Calculated properties

Within DFT (r2SCAN), NpNi2Tl2S4 in C2/m is found to have a density-of-states mass of conduction electrons of 4.7 m_e, an electron effective density of states (Nc) at room temperature of 2.5e+20 cm⁻³, a gap to the next-higher conduction band in the same spin channel of 0.07 eV, a m_h* of 2.5 m_e, a hole DOS effective mass of 3.7 m_e and a valence band effective density of states N_v at room temperature of 1.8e+20 cm⁻³. Within r2SCAN with spin–orbit coupling, valence-band holes in HfSeS in P3m1 (remark: The undoped crystal's own electrons and holes change the coefficient by 10 μV/K or more up to 10¹⁸ per cm³ at 900 K, and the second set's often at heavier doping and lower temperature too. Those values hang on the gap, and on giving electrons and holes the same relaxation time. r2SCAN usually makes a gap too narrow. HSE06 gives these bands a gap of 1.28 eV) is found to have a peak thermoelectric power factor per relaxation time at room temperature of 7.2 ×10¹⁰ W/(m K² s), a peak thermoelectric power factor per relaxation time at 600 K of 22 ×10¹⁰ W/(m K² s) and a peak thermoelectric power factor per relaxation time at 900 K of 43 ×10¹⁰ W/(m K² s). La4Sb3Te in I4/mmm was studied in r2SCAN+rVV10, where its DOS at the Fermi level equals 0.29 per eV per atom. Within DFT (r2SCAN), AlZnTiHf in P4mm is found to have an electric field gradient V_zz at Al of -2.27 ×10²¹ V/m², an electric field gradient asymmetry η at the aluminum nucleus of 0.00, an Al quadrupolar coupling constant C_Q (absolute value) of 8.06 MHz and a position of the highest-frequency peak in the aluminum NQR spectrum of 2.42 MHz. In experiments on Cu2CdGeSe4 (stannite, I-42m), the band gap is 1.29 eV (300 K, indirect). kesterite Cu2CdGeSe4 in I-4 was studied in hybrid DFT (HSE06), where its computed band gap equals 0.9 eV. Within DFT (r2SCAN), In3MgSr4 in Im-3m is found to have a root-mean-square band velocity at E_F of 7.23 10⁵ m/s, a plasma frequency ω_p along a of 3.39 eV, a b-axis plasma energy ħω_p of 3.39 eV and a plasma energy along the c direction of 3.39 eV. Within DFT (r2SCAN), Re6Cu4Te3S8 in R-3c is found to have a mass per unit volume of 7.11 g cm⁻³, a decomposition energy (negative if stable) of 13 meV atom⁻¹ and an E_coh of 4.76 eV/atom. Within hybrid DFT (HSE06), Li3RbCsI5 in Cm is found to have a lowest zone-center optical phonon frequency (negative if imaginary) of 19.56 cm⁻¹. Bi2La5Sb2 in Cmce was studied in r2SCAN+rVV10, where its spontaneous magnetization equals 0.076 T and its spin polarization P at the Fermi energy equals 2 %. Ag2InAu in P4mm was studied in hybrid DFT (HSE06), where its formation energy per atom equals -0.1 eV/atom. Within GW (G₀W₀@r2SCAN), AlCu2BSe4 in I-4 is found to have a QP weight at the VBM of 0.73 and a Z(CBM) of 0.80. ZnY4Se3 in I4/mmm was studied in DFT (r2SCAN), where its bare Drude plasma energy equals 2.45 eV, its lowest unscreened intraband plasma energy over electric-field directions equals 2.36 eV, its ħω of the lowest plasmon equals 12.07 eV, its solar absorptance at zero transmittance equals 55 %, its VLT (10 nm film) equals 45 % and its spectral width of the indefinite-permittivity range equals 0.00 eV. Within DFT (r2SCAN), LaRh2Sn4 in Pnma is found to have a plasma frequency of 2.74 eV, a Fermi-surface rms average of v_F of 4.41 ×10⁵ m/s, an interconnect figure of merit ρλ of 31.5 ×10⁻¹⁶ Ω m², a lowest plasma frequency ω_p of 1.49 eV, a largest principal value of ω_p of 4.00 eV and a product of resistivity and electron mean free path along the most favourable axis of 15.9 ×10⁻¹⁶ Ω m². A Cr-for-Zn substitution (CrZn) in Be3ZnTe4 in P-43m was studied in r2SCAN with HSE06 band edges, where its (1+/0) CTL above the VBM equals 0.32 eV, its donor ionization energy (1+/0) equals 2.39 eV, its acceptor ionization energy (0/1-) equals 1.37 eV and its (0/1-) CTL below the CBM equals 1.34 eV. Within hybrid DFT (HSE06), a neutral As monovacancy (VAs) (site 6 of 6) in Ga4In3PAs6 in R3m (42-atom host supercell) is found to have a computed HOMO-LUMO gap of 0.000 eV. Within r2SCAN+rVV10, ordered In0.5Al0.5Se in C2/c is found to have an avg. Bader charge (In) of 0.62 e, an avg. Bader charge (Al) of 2.22 e and an avg. Bader charge (Se) of -1.42 e. Within DFT (r2SCAN), CaMg2TeO6 in R3 (at 300 K) is found to have a median mean free path of heat carriers of 37 nm, a v_median of heat-carrying phonons of 3.8 km/s and a median relaxation time of heat-carrying phonons of 8.3 ps. Within r2SCAN+rVV10 with HSE06 band edges, hexagonal MoS2(0001) on a trigonal MgCl2(0001) substrate is found to have a hole barrier from MoS2 into MgCl2 of 3.33 eV and an electron barrier from MgCl2 into MoS2 of -2.22 eV. Within PBEsol+DMFT, full-Heusler GaCo2Fe is found to have a max. long-lived d moment (PM state) of 2.602 μB and a maximum equal-time d-shell moment of 2.802 μB. An In antisite on the As site (InAs) in In2Ca3As4 in Pnnm (4g site at (0.23, 0.83, 0)) was studied in r2SCAN+rVV10 with HSE06 band edges, where its acceptor ionization energy (0/1-) equals 0.46 eV and its (0/1-) CTL below the CBM equals 0.41 eV. Within HSEsol, PdPt2Sc in P4/mmm is found to have a density of electronic states g(E) within roughly 0.4 eV on either side of the Fermi level of 0.549 states/eV per atom. Within DFT (r2SCAN), Mo6Nb4TiZr in C2/m is found to have a lowest zone-center optical phonon frequency (negative if imaginary) of 126.3 cm⁻¹. Within DFT (r2SCAN), Pt3Ni4Ti in I4/mmm is found to have a Ni–Pt nearest-neighbor distance of 2.59 angstrom and a Ti–Ni nearest-neighbor distance of 2.59 angstrom. Within r2SCAN+U, CrTlLi2F6 in C2/c is found to have a computed minimum vertical gap between the valence and conduction bands of 3.97 eV and a computed band-gap energy (incl. SOC) of 3.70 eV.